DFT results

| formula | space group | method | result |
|---|---|---|---|
| BiAlCa2O6 | I4/m | r2SCAN | volume of the unit cell 236.3 Å³; number of atoms in the cell 20 |
| Fe3GeSi3 | Pmma | r2SCAN | volume of the unit cell (Z = 2) 159.6 Å³; volume per atom 11.40 Å³ |
| GaPtHf4 | I422 | r2SCAN | volume of the unit cell (Z = 2) 234.0 Å³ |
| Y3SiN | Cmcm | MACE-MPA-0 (machine-learned potential) | volume of the unit cell 411.9 Å³; number of formula units Z 4 |
| MgSc2 | P6/mmm | r2SCAN | volume of the unit cell 69.96 Å³; number of atoms in the cell 3; volume per atom 23.32 Å³ |
| corundum V2O3 | R-3c | PBEsol | volume of the unit cell (hexagonal axes) 281.9 Å³; number of formula units Z 6 |
| Sc3AsPO | P2_1/m | r2SCAN | volume of the unit cell 226.7 Å³; number of atoms in the cell 12 |
| LaSr2AgSe4 | P2/m | PBEsol | volume of the unit cell (Z = 1) 220.9 Å³ |
| Hf2ScKO6 | Amm2 | r2SCAN | volume of the unit cell (20 atoms) 272.5 Å³ |
| TaSF2 | P4/mmm | PBEsol | volume of the unit cell 76.54 Å³; number of atoms in the cell 4 |
| InAlGaPdIr2Ta3 | Pm | PBEsol | volume of the unit cell (Z = 1) 143.4 Å³ |
| CrSiTe3 | R-3 | r2SCAN+rVV10 | volume of the unit cell (hexagonal axes, 30 atoms) 838.0 Å³ |
| Ge4Se3Te | R3m | r2SCAN | volume of the unit cell (hexagonal axes) 661.0 Å³; number of atoms in the cell 24 |
| Au4LaCa2Sr | R-3m | r2SCAN | volume of the unit cell (hexagonal axes, 24 atoms) 610.3 Å³; volume per atom 25.43 Å³ |
| NiFeB2 | Cm | MACE-MPA-0 (machine-learned potential) | volume of the unit cell (Z = 8) 253.5 Å³ |
| CuNaS | P6_3/mmc | HSE06 | volume of the unit cell (6 atoms) 108.2 Å³; volume per atom 18.04 Å³ |
| Rh2NiLaB2 | Cmmm | r2SCAN | volume of the unit cell 310.3 Å³; number of formula units Z 4 |
| In2Lu | Cmmm | r2SCAN | volume of the unit cell 288.7 Å³; number of atoms in the cell 12 |
| K2Mo2RuAs3 | Amm2 | PBE | volume of the unit cell 797.1 Å³; number of formula units Z 4 |
| Ni4Ta3 | I4/mmm | PBEsol | volume of the unit cell (14 atoms) 189.2 Å³; volume per atom 13.52 Å³ |
| In3Cs2Br9 | R3m | r2SCAN+rVV10 | volume of the unit cell (hexagonal axes) 1423 Å³; number of formula units Z 3; volume per atom 33.88 Å³ |
| MoW3Se6Te2 | Pmm2 | PET-OMat-S+D3(BJ) (machine-learned potential) | volume of the unit cell 253.8 Å³; number of formula units Z 1 |
| Zn2MgSeTe2 | P3m1 | PBE | volume of the unit cell 173.7 Å³; number of formula units Z 1; volume per atom 28.95 Å³ |
| NdMn12 | I-4m2 | r2SCAN | volume of the unit cell (Z = 2) 425.9 Å³ |